When InGaBAlP4 (Pm) (-3.6% uniaxial strain along [001], other dimensions held) is calculated with MACE-MPA-0 (machine-learned potential), the frequency of the lowest Γ-point optical mode (negative values denote imaginary frequencies) is 65.12 1/cm.
When Y4PS2 (C2/m) is calculated with r2SCAN, the interband ε2 averaged over 800–2500 nm is 22.
When SrCa2LaS4 (P2/m) is calculated with r2SCAN, the maximum ρλ over the transport axes is 35.3 ×10⁻¹⁶ Ω m².
When Ga3SiCN3 (Pmn2_1) is calculated with r2SCAN, the hydrostatic piezoelectric coefficient dh is 0.27 pC/N, the minimum principal strain per unit electric field along the polar axis is -1.1 pC/N, the max. piezoelectric shear coefficient d_shear is 2.7 pC/N and the max. thickness-shear k² is 1.3 %.
When CsHg2Br5 (P2_1/m) is calculated with r2SCAN+rVV10, the calculated lowest direct bandgap is 2.28 eV and the calculated fundamental gap including spin–orbit effects is 2.14 eV.
When Sr2MgAg3As4 (P-4m2) is calculated with r2SCAN, the absolute value of eQV_zz/h at the magnesium nucleus is 0.586 MHz and the highest nuclear quadrupole resonance frequency of magnesium is 0.176 MHz.
When Ag(110)/SiGe(110) is calculated with r2SCAN+rVV10 (remark: this method failed a lab check: work of separation), the work of separation is 1.82 J/m2.
In the lab, SiC (P63mc) shows a Young's modulus of 440 GPa (4-layer polytype, ceramic, mixed 4H/6H, powder with 0.22 wt% O, 3.19 g/cm3). In the lab, SiC (phase not stated) shows a shear modulus of 190 GPa (ceramic). When 4H-silicon carbide (P6_3mc) is calculated with r2SCAN, the shear modulus is 202 GPa and the tensile modulus is 468 GPa.